Simulation summary

Ag4Cd2InGa (space group Cmmm) | hybrid DFT (HSE06) | bulk modulus: 70 GPa
Ba2SrNSb (space group P4/mmm) | DFT-PBEsol | bulk modulus: 44 GPa
Li₄YAs₂ (space group #166) | DFT-PBEsol | bulk modulus: 52 GPa
CaSnSe₂ (space group #166) | DFT (r2SCAN) | bulk modulus: 52 GPa